Q: What does DFT-PBEsol give for WPt2Ni (P4/mmm) (remark: another spin order may be lower)?
A: The net magnetic moment is 0.63 μB/formula unit.

Task: estimate the r2SCAN+U result for Mg14NiCrO16 (Pmmm).
Answer: total spin moment 0.00 μB per formula unit

Task: estimate the DFT-r2SCAN result for Ba₁₆WGe₁₆Si₁₅ (R3).
Answer: total magnetic moment per formula unit 0.00 μB

Q: What does r2SCANh give for Ba2ZnTeO6 (Fm-3m)?
A: The net magnetic moment is 0.00 μB/formula unit.

Q: What does r2SCAN+U give for NiGaVO₅ (C2/c)?
A: The total spin moment is 0.00 μB/formula unit.

Q: What does DFT-r2SCAN give for Mg3Au (P63/mmc)?
A: The net moment is 0.00 μB per formula unit.

Task: estimate the DFT-HSE06 result for Mn₂FeGe (F-43m) (remark: other calculations of this phase find no net moment).
Answer: total magnetic moment per formula unit 11.24 μB

Task: estimate the DFT (LDA) result for Fe₅Hg (Cmmm) (remark: another spin order may be lower).
Answer: net magnetic moment 11.78 μB/formula unit

Q: What does DFT-PBEsol give for MgCo₃O₄ (Pm) (remark: another spin order may be lower)?
A: The net moment per formula unit is 8.99 μB.

Q: What does DFT-r2SCAN give for Pd₆PtAg (P4/mmm)?
A: The total magnetic moment is 2.41 μB per formula unit.

Q: What does DFT-PBE give for Rb₃BF₆ (Fm-3m)?
A: The total magnetic moment per formula unit is 0.00 μB.

Q: What does r2SCAN+U give for UNb₂O₆ (C2/m)?
A: The net moment per formula unit is 0.00 μB.

Task: estimate the DFT-r2SCAN result for Sr₃Ti₂O₆ (I4/mmm).
Answer: total magnetic moment 0.00 μB per formula unit

Task: estimate the DFT-r2SCAN result for ThNiP (P4/nmm).
Answer: magnetic moment per formula unit 0.00 μB

Task: estimate the r2SCAN+U result for K₉Co₇O₁₆ (P2).
Answer: magnetic moment per formula unit 6.00 μB

Q: What does DFT-r2SCAN give for Y₄ZrRuRhN (C2)?
A: The total spin moment per formula unit is 0.00 μB.

Task: estimate the r2SCAN+U result for NaV3O8 (P21/m).
Answer: total spin moment per formula unit 0.00 μB

Q: What does r2SCAN+U give for Ba₂Sr₆Ti₅Re₃O₂₄ (R-3) (remark: the magnetic order is undecided)?
A: The net magnetic moment is 2.83 μB per formula unit.

Q: What does r2SCAN+rVV10 give for CoPd₂Ni₅ (Immm)?
A: The net magnetic moment per formula unit is 6.22 μB.

Q: What does DFT-r2SCAN give for KMo₄S₈ (P-1)?
A: The net moment is 0.00 μB/formula unit.

Task: estimate the DFT-PBE result for rutile VO₂.
Answer: magnetic moment 1.00 μB/formula unit

Task: estimate the r2SCAN+U result for Ca₃Co₂O₅ (C2/m).
Answer: magnetic moment per formula unit 0.00 μB

Task: estimate the r2SCAN+U+rVV10 result for MnI₂ (Ibam).
Answer: net magnetic moment per formula unit 0.00 μB

Q: What does SCAN give for Ru₂W₃C₂N₃ (P-6m2) (remark: another spin order may be lower)?
A: The total spin moment is 1.89 μB per formula unit.